Computed values

| formula | space group | case | functional | result |
|---|---|---|---|---|
| ScHgCsSe₃ | Cmcm | gap: HSE06, wavelength: 589, thickness: 500 | r2SCAN with independent particles and HSE06's gap | variation of the optical absorption onset with polarisation 0.41 eV; α(589 nm) 0.00 per μm; theoretical maximum solar cell efficiency for a film 500 nm thick 13.5 %; high-frequency dielectric constant ε_∞ in the independent-particle approximation 6.43 |
| Nb₂ZnPb₃O₉ | Cm | gap: HSE06, wavelength: 589, thickness: 500 | r2SCAN with independent particles and HSE06's gap | variation of the optical absorption onset with polarisation 0.04 eV; α(589 nm) 0.00 per μm; theoretical maximum solar cell efficiency for a film 500 nm thick 0.1 %; high-frequency dielectric constant ε_∞ in the independent-particle approximation 5.59; Abbe number V_d 21.1 |
| CaMnO3 | Cmcm | - | r2SCAN+U with independent particles and r2SCAN+U's gap | variation of the optical absorption onset with polarisation 0.31 eV; high-frequency dielectric constant ε_∞ in the independent-particle approximation 6.72; α(589 nm) 8.98 per μm; theoretical maximum solar cell efficiency for a film 50 nm thick 11.7 % |
| stannite-type InZn₂CuS₄ | - | - | r2SCAN+rVV10 with independent particles and HSE06's gap | variation of the optical absorption onset with polarisation 0.12 eV; high-frequency dielectric constant ε_∞ in the independent-particle approximation 6.01; theoretical maximum solar cell efficiency for a film 500 nm thick 19.5 %; α(589 nm) 0.65 per μm |